First-principles data

We ran PET-MAD-S 1.6 (machine-learned potential) on BrCd4PTe2 (space group Pmm2, orthorhombic) and found that its unit-cell volume (8 atoms) is 261.0 Å³ and its volume per atom is 32.63 Å³. When C11H12Br2N2Pd (space group P-1, triclinic) is calculated with r2SCAN+rVV10, the unit cell volume is 621.0 Å³ and the number of atoms in the cell is 56. We ran r2SCAN+rVV10 on Br2I3Se (space group Pmm2, orthorhombic) and found that its unit cell volume is 247.0 Å³, its number of formula units Z is 1 and its volume per atom is 41.16 Å³. When CCl3F3Si (space group C2/m) is calculated with LDA, the unit cell volume (Z = 4) is 589.7 Å³ and the volume per atom is 18.43 Å³.